DFT results

| compound | symmetry | theory | remark | result |
|---|---|---|---|---|
| Ta₂CN | Amm2 | PBEsol | - | cell volume (Z = 6) 278.0 Å³ |
| BaCaRuAlO₆ | F4̄3m | rVV10 | not the ground state | unit-cell volume 481.8 Å³; number of formula units Z 4; volume per atom 12.05 Å³ |
| BeCdSeTe | P3m1 | PET-MAD-S 1.6 (machine-learned potential) | - | volume of the unit cell (Z = 1) 102.4 Å³ |
| LaAg₅F₈ | I4̄m2 | PET-MAD-S 1.6 (machine-learned potential) | - | cell volume (28 atoms) 428.3 Å³; volume per atom 15.30 Å³ |
| NbCo₄Al₅ | P4/mmm | r2SCAN | - | cell volume V (Z = 1) 123.1 Å³; volume per atom 12.31 Å³ |
| RhPb₂ | Cmce | PBEsol | - | unit cell volume (24 atoms) 542.6 Å³ |
| W₄CuAgAl₆ | C2/m | HSE06 | - | cell volume (24 atoms) 359.6 Å³ |
| Nb₄S₅Se₃ | Cm | r2SCAN+D3(BJ)-ATM | - | volume of the conventional unit cell 502.5 Å³; number of formula units Z 2 |
| magnesium metastannate (MgSnO₃) | P3̄1c | r2SCAN | - | volume of the conventional unit cell (Z = 4) 232.0 Å³; volume per atom 11.60 Å³ |
| InI | Pm-3m | PET-MAD-S 1.6 (machine-learned potential) | - | volume of the conventional unit cell (2 atoms) 75.46 Å³ |
| ZnTeCl | P21/m | r2SCAN+D3(BJ) | - | unit cell volume (Z = 2) 160.9 Å³ |
| ordered Sn₀.₂₅Ge₀.₇₅Se | Cmmm | PBE | - | unit cell volume (16 atoms) 383.5 Å³; volume per atom 23.97 Å³ |
| CaGd₂BeAl₂Si₂O₁₂ | I4₁/acd | HSE06 | - | volume of the conventional unit cell 1678 Å³; number of atoms in the cell 160 |
| Tm₂CuO₄ | P2₁/c | r2SCAN+U | - | unit-cell volume (Z = 2) 166.9 Å³ |
| Ga2AsSb | P-4m2 | PBE | - | unit-cell volume 214.6 Å³; number of atoms in the cell 8; volume per atom 26.83 Å³ |
| double perovskite LiLa₂TaO₆ | - | PBE | - | unit cell volume (Z = 2) 265.4 Å³ |
| Sc2BiSbO6 | R3 | SevenNet-0 (machine-learned potential) | - | volume of the conventional unit cell (hexagonal axes, 30 atoms) 441.0 Å³; volume per atom 14.70 Å³ |
| Sr2TeSeV4O16 | C2/m | SevenNet-0 (machine-learned potential) | - | unit cell volume 766.0 Å³; number of atoms in the cell 48 |
| In₅Ga₃Te₄Se₄ | P3m1 | rev-vdW-DF2 | - | volume of the unit cell 496.8 Å³; number of formula units Z 1 |
| Zr₂NbCN₂ | Imm2 | PET-MAD-S 1.6 (machine-learned potential) | - | cell volume V (Z = 2) 143.7 Å³ |
| Rb₂HgO₂ | P4₂/mcm | r2SCAN+rVV10 | - | unit cell volume (10 atoms) 286.6 Å³ |
| LiBS2 | I-42d | r2SCAN | - | unit-cell volume (Z = 4) 236.2 Å³ |
| MgGaN | P4/nmm | LDA | - | volume of the unit cell (6 atoms) 73.89 Å³; volume per atom 12.31 Å³ |
| SrGa | Pm3̄m | r2SCAN | - | volume of the conventional unit cell (2 atoms) 59.10 Å³; volume per atom 29.55 Å³ |